Compound; Symmetry; Case; lab value; Functional; Remark; Result
sodium samarium telluride (NaSmTe2); R-3m, no. 166; -; -; HSE06 hybrid DFT; -; equilibrium electron-hole pair density of the undoped crystal at 900 K 2.8e+15 cm^-3
wurtzite-derived Mg2PN3; -; N_i; -; r2SCAN with HSE06 band edges; -; "zero-phonon line (ZPL) for electron capture at q = 0 2.95 eV; Franck-Condon shift d_FC for capture of an electron by a center of charge 0 1.58 eV; luminescence band maximum for radiative capture of an electron by the defect with charge 0 1.37 eV; emission linewidth at 300 K for electron capture by the 0 charge state 0.86 eV"
YGd3C2Te2; P3m1, no. 156; -; -; r2SCAN meta-GGA; -; E_f -1.02 eV/atom
In3AlP3Sb; Pm, no. 6; uniaxial strain ∥ [100]: +2.4%; -; DFT (PBEsol); -; lowest Γ-point phonon frequency excluding acoustic modes (imaginary reported as negative) 42.99 cm^-1
Ti-Cr-Rh compound TiCrRh6; P4/mmm, no. 123; -; -; r2SCAN meta-GGA; -; "mean Bader charge on titanium atoms 1.56 e; mean Bader charge on chromium atoms 1.03 e; mean Bader charge on rhodium atoms -0.43 e"
non-crystalline aluminum-silicon-oxygen (25 at.% Al, 12.5 at.% Si and 62.5 at.% O); -; F_i, site-averaged, E_F at the VBM, chemical potential referenced to molecular F2; -; r2SCAN meta-GGA; "the same calculation in HSE06 failed its lab check; a learned potential made the glass"; "E_form for charge state 0 -1.34 eV; E_form for charge state -1 -0.96 eV"
titanium chromium aluminum carbide (TiCr2AlC2); P6_3/mmc, no. 194; -; -; r2SCAN meta-GGA; metallic, and in good metals electrons carry most of the heat; "Pugh ratio (K/G) 1.23; longitudinal speed of sound 8.31 km s⁻¹; transverse speed of sound 5.19 km s⁻¹; Debye velocity 5.72 km s⁻¹; Θ_D 762 K; amorphous limit of the lattice thermal conductivity 2.1 W/(m K)"
Li; I4/mmm, no. 139; -; "Li (bcc, Im-3m): shear modulus 4.23 GPa; Li (phase not stated): Young's modulus 11.5 GPa (83 K, low reliability)"; HSE06 hybrid DFT; -; "average DOS within approximately ±0.2 eV of the Fermi level 0.423 states/eV per atom; average electron speed at the Fermi level 9.511 10⁵ m/s; shear modulus (VRH average) 5.11 GPa; isotropic Young's modulus in the Voigt–Reuss–Hill (VRH) scheme 13.59 GPa; C11 23.62 GPa; C12 4.16 GPa"
Mg-Pt-Au compound Mg7Pt2Au2; Imm2, no. 44; -; -; r2SCAN meta-GGA; -; DOS at E_F 0.30 per eV per atom
Rb2HfClBr5; I4mm; -; -; PET-OMAD-S (machine-learned potential); -; average volume per atom 32.4 Å³/atom
C14H18O10S2; P-1; -; -; r2SCAN+rVV10; -; "elastic stiffness C24 -5.2 GPa; elastic stiffness C25 -0.9 GPa; elastic stiffness C26 7.8 GPa; elastic stiffness C34 -8.0 GPa; elastic stiffness C35 3.4 GPa; elastic stiffness C36 1.6 GPa"
ThIr; Cmcm; -; -; r2SCAN meta-GGA; -; "elastic shear modulus 21.3 GPa; elastic modulus 60.9 GPa; Poisson ratio 0.43; density 15 g/cm³; bulk modulus (K) 136 GPa; elastic anisotropy index Aᵁ 12"
MgGeN2; I-42d, no. 122; V_Mg; -; HSE06 hybrid DFT; further charges may be stable; "double acceptor level (-1/-2) above E_v 1.88 eV; double acceptor level (-1/-2) below E_c 2.08 eV"
Zn4SSe2Te; R3m; (11-20) surface, 8.0 Å film; -; r2SCAN+D3(BJ); -; surface energy per unit area 0.47 J/m²
Fe (110) bonded to Y2SiO5 (−111) (X2 oxyorthosilicate structure); -; -; -; r2SCAN+rVV10; -; interfacial distance 1.70 Å
titanium nickel phosphide (Ti6NiP2); P-62m, no. 189; -; -; r2SCAN meta-GGA; -; DOS at E_F 0.80 per eV per atom
rubidium cadmium tin telluride (Rb2CdSnTe4); I-42m, no. 121; -; -; r2SCAN+rVV10; -; "density 5.28 g/cm³; energy above the lowest-energy combination of other phases -34 meV atom⁻¹; cohesive energy per atom 2.86 eV/atom"
zinc vanadium oxide (Zn2VO4); Imma, no. 74; -; -; r2SCAN+U; without scattering by spins; "lattice thermal conductivity along the a axis at 300 K from the Boltzmann transport equation with r2SCAN+U 8.65 W/(m K); lattice thermal conductivity along the b axis at 300 K (BTE, r2SCAN+U) 6.08 W/(m K); c-axis lattice thermal conductivity at 300 K from the Boltzmann transport equation with r2SCAN+U 5.75 W/(m K); phonon thermal conductivity κ_ph in the direction where it is highest, from the Boltzmann equation with r2SCAN+U at 300 K 8.65 W/(m K); r2SCAN+U BTE mean phonon thermal conductivity at 300 K neglecting phonon-isotope scattering 6.89 W/(m K)"
bismuth gallium chromium oxide (BiGaCrO6); P4_2nm, no. 102; -; -; r2SCAN meta-GGA; -; splitting between the top valence band and the next same-spin band 0.00 eV
La5B2N6; C2/m, no. 12; -; -; r2SCAN meta-GGA; -; "average volume of lanthanum atoms by Bader partitioning 19.6 Å^3; average volume of boron atoms by Bader partitioning 5.5 Å^3; average volume of nitrogen atoms by Bader partitioning 15.5 Å^3"
MgCaSi2O6; C2/c, no. 15; V_O, frac. coords [0.13, 0.1, 0.69], Wyckoff symbol 8f; -; r2SCAN with HSE06 band edges; further charges may be stable; emission bandwidth at 300 K for hole capture by a center of charge 0 0.89 eV
K4Sc3US8; R-3m; -; -; r2SCAN meta-GGA; -; transport spin polarization P_t 98 %
Na4ZrMo4O16; I41/a; -; -; r2SCAN meta-GGA; -; "distance to the convex hull 0.0 meV atom⁻¹; cohesive energy per atom 5.52 eV/atom; density 3.85 g/cm³"
lead zirconium titanium oxide (Pb2ZrTiO6); R3m, no. 160; Sb_Ti; -; DD-RSH-CAM; -; donor level (+1/0) above E_v 3.00 eV